1. Sr₂PdAu₃Al₄ intermetallic (P4̄m2): r²SCAN product of resistivity and electron mean free path along the least favourable axis 27.0 ×10⁻¹⁶ Ω m²
2. Ag₂InTeSe₄ (I4̄m2): r²SCAN product of resistivity and electron mean free path along the least favourable axis 125 ×10⁻¹⁶ Ω m²
3. NiPtCu₂ intermetallic (C2/m): r²SCAN product of resistivity and electron mean free path along the least favourable axis 13.0 ×10⁻¹⁶ Ω m²
4. vanadium rhodium antimonide (VRh₆Sb) (P4/mmm): r²SCAN product of resistivity and electron mean free path along the least favourable axis 13.9 ×10⁻¹⁶ Ω m²
5. Ti₂FeGa₃ intermetallic (P6₃/mmc): r²SCAN product of resistivity and electron mean free path along the least favourable axis 32.9 ×10⁻¹⁶ Ω m²
6. VW intermetallic (Cmmm): r²SCAN product of resistivity and electron mean free path along the least favourable axis 6.16 ×10⁻¹⁶ Ω m²
7. Pd₁₂Al₃Bi intermetallic (P4/mmm): r²SCAN product of resistivity and electron mean free path along the least favourable axis 21.1 ×10⁻¹⁶ Ω m²
8. Sr2AgAu4Si3 (P-4m2): r²SCAN product of resistivity and electron mean free path along the least favourable axis 24.2 ×10⁻¹⁶ Ω m²
9. praseodymium zinc germanide (Pr₂Zn₆Ge₃) (P6̄2m): r²SCAN product of resistivity and electron mean free path along the least favourable axis 83.4 ×10⁻¹⁶ Ω m²
10. lanthanum scandium phosphide (LaSc₂P₃) (P3̄m1): r²SCAN product of resistivity and electron mean free path along the least favourable axis 72.7 ×10⁻¹⁶ Ω m²
11. ruthenium zinc silicide (RuZnSi₄) (I4/mcm): r²SCAN product of resistivity and electron mean free path along the least favourable axis 124 ×10⁻¹⁶ Ω m²
12. Hf₄FeCu intermetallic (P4/mmm): r²SCAN product of resistivity and electron mean free path along the least favourable axis 41.9 ×10⁻¹⁶ Ω m²
13. RhPt₅Cu₂ intermetallic (Pbam): r²SCAN product of resistivity and electron mean free path along the least favourable axis 8.93 ×10⁻¹⁶ Ω m²
14. calcium rhodium boride (CaRh₁₂B₆) (R3̄m): r²SCAN product of resistivity and electron mean free path along the least favourable axis 14.6 ×10⁻¹⁶ Ω m²
15. Co₃Sb₅As (P2/m): r²SCAN product of resistivity and electron mean free path along the least favourable axis 84.6 ×10⁻¹⁶ Ω m²
16. Fe₃Ir intermetallic (Immm): r²SCAN product of resistivity and electron mean free path along the least favourable axis 12.3 ×10⁻¹⁶ Ω m², current spin polarization 47 %